Simulation summary

mercury hafnium iodide (Hg2HfI6) (R-3)
functional: DFT-HSE06
theoretical energy band gap: 2.6 eV

cobalt molybdenum chloride (CoMoCl5) (P4/n)
functional: r2SCAN+rVV10
largest atomic magnetic moment: 2.43 μ_B
saturation magnetic polarisation Js: 0.00 T

cesium lutetium aluminum oxide (Cs2LuAlO4) (I-4)
functional: DFT-r2SCAN
crystal density: 5.58 g cm⁻³
formation energy with respect to competing phases: 21 meV atom⁻¹
cohesive energy Ec: 5.38 eV atom⁻¹

rubidium vanadium tungsten chloride (RbVWCl6) (Cm)
functional: r2SCAN+U+rVV10
cell volume per atom: 29 Å³/atom

lithium thallium selenide (Li7TlSe2) (I4/mmm)
functional: r2SCAN+rVV10
cell volume per atom: 18 Å³/atom

zinc-blende ZnSe (F-43m)
functional: DFT-PBEsol
speed of sound (longitudinal, polycrystalline): 4.414 km s⁻¹
S-wave velocity of the polycrystalline material: 2.331 km s⁻¹
θD from elastic constants: 275.2 K
experiment: longitudinal speed of sound 4.27 km/s (298 K), transverse speed of sound 2.46 km/s, Debye temperature 276 K

LuMg2SbO6 (R3)
functional: DFT-HSE06
cell volume per atom: 11 Å³/atom

CaSSe4 (Cmcm)
functional: MACE-MPA-0 (machine-learned potential)
lowest optical phonon frequency at Γ (imaginary shown as negative): -45.55 cm⁻¹

NaNiO2 (P21/c), double counting: following, kelvin: 600
functional: PBEsol+DMFT at 600 K
proportion of states on the magnetic ions at that gap's poorer edge: 0.0 %

tungsten niobium carbide (WNbC2) (P-6m2)
functional: PET-OMAD-S (machine-learned potential)
cell volume per atom: 11 Å³/atom

manganese(II) oxide (P6_3/mmc), transition: Néel
functional: r2SCAN+U fit to orders, mean field
T_N^MF (total-energy mapping): 232 K

α-quartz SiO2 (P3121)
functional: DFT-PBEsol
lowest optical phonon frequency at Γ (imaginary shown as negative): 121.3 cm⁻¹